Y3B2 (space group Pmmm) / r2SCAN meta-GGA / unit cell volume 1653 Å³ / number of formula units Z 16
CdHg3P8Pb2Si2 (space group C2, #5) / PET-OMAD-S (machine-learned potential) / unit cell volume 754.2 Å³ / number of formula units Z 2 / volume per atom 23.57 Å³